DFT results

| formula | space group | case | functional | remark | result |
|---|---|---|---|---|---|
| Pd4InSn12 | Im-3 | - | r2SCAN | - | ⟨q_Bader⟩(Pd) -0.85 e; ⟨q_Bader⟩(In) 0.33 e; ⟨q_Bader⟩(Sn) 0.26 e |
| monoclinic ordered PbZr0.5Ti0.5O3 | Cm | under biaxial strain of -1.5% in the (010) plane | LDA | - | mean atomic volume 12.9 Å³/atom |
| orthorhombic Y6SnSi2 | Immm | - | r2SCAN | - | DOS(EF) (with SOC) 0.50 per eV per atom |
| rhombohedral Pb4SnS4Te | R3m | (11-20)-oriented surface, 4.2-Å-thick slab | WC | - | surface EA 3.23 eV |
| MnPt6Al5 | C2/m | - | r2SCAN | - | log-log slope of magnetic moment versus volume 0.34; incompressibility K 194 GPa |
| Hf3Fe5P4 | Pm | - | r2SCAN | - | ΔHf -0.78 eV/atom |
| TaRu5Si4 | P4/mmm | (101) surface, 11.4 Å film | HSE06 | - | N(E) within ~0.2 eV of EF 0.255 states/eV per atom |
| CsK2CuF6 | P21/c | - | r2SCAN | - | energy above the convex hull 48 meV per atom; cohesive energy 3.69 eV/atom; crystal density 3.62 g/cm3 |
| orthorhombic LiCl·H2O | Cmcm | O_{i} defect, Δμ at the growth limit of lowest defect ΔHf | r2SCAN with HSE06 band edges | - | formation energy ΔEf with the Fermi level at the center of the bandgap 1.71 eV |
| trigonal CeSnCl6 | P-31c | - | r2SCAN+rVV10 | - | occupation n_5d per Ce atom 1.9; occupation n_4f per Ce atom 1.0; cerium 4f band centre (filled states only, valence band top at zero) -1.75 eV; occupation n_5s per Sn atom 1.9; tin 5s band centre (filled states only, valence band top at zero) -4.68 eV; occupation n_5p per Sn atom 1.3 |
| trigonal AuPd2CuSn2 | P3m1 | uniaxial strain ∥ [1-100]: +0.5% | GAM | - | mean atomic volume 17.8 Å³/atom |
| cubic CaLaAgZn | F-43m | - | r2SCAN | - | Ca 3d partial density of states at the Fermi level per eV per Ca atom 0.36; La 5d partial density of states at the Fermi level per eV per La atom 1.16; La 4f partial density of states at the Fermi level per eV per La atom 0.12; Ag 4d partial density of states at the Fermi level per eV per Ag atom 0.053; Zn 3d partial density of states at the Fermi level per eV per Zn atom 0.007 |
| tetragonal Sc4Co5Al | P4/mmm | - | r2SCAN | - | distance between the nearest cobalt and aluminum atoms 2.56 Å; distance between the nearest scandium and cobalt atoms 2.69 Å |
| tetragonal AgBaOH | P4/nmm | - | SevenNet-l3i5 (machine-learned potential) | doubtful: it relaxed to a cell whose proportions differ from the given one's by over 8% | wavenumber of the lowest-lying optical phonon at the Brillouin zone centre (negative if imaginary) -269.8 cm⁻¹ |
| tetragonal Mn2CoB2 | P4/mbm | - | r2SCAN + spin-orbit coupling | - | orbital moment of Co for c-axis magnetisation 0.047 μ_B; Co orbital magnetic moment (spin quantization axis along a) 0.052 μ_B |
| CaMg2ZnF8 | Cmmm | - | r2SCAN | - | energy above the convex hull 46 meV per atom; cohesive energy 4.75 eV/atom; crystal density 3.47 g/cm3 |